D023 MnPd3 (space group I4/mmm), at 600 K
functional: r2SCAN
frequency below which heat is carried (50%): 75 cm-1
frequency below which heat is carried (90%): 149 cm-1

O3 Pb1 V1 (space group P4mm), at a temperature of 600 K
functional: r2SCAN+U
frequency below which heat is carried (50%): 49 cm-1
frequency below which heat is carried (90%): 303 cm-1

magnesium orthosilicate (space group P-3m1), at a temperature of 300 K
functional: r2SCAN
frequency below which heat is carried (50%): 128 cm-1
frequency below which heat is carried (90%): 303 cm-1

Ag1 Cu2 S4 Ta1 (space group P-42m), at a temperature of 600 K
functional: r2SCAN
frequency below which heat is carried (50%): 25 cm-1
frequency below which heat is carried (90%): 69 cm-1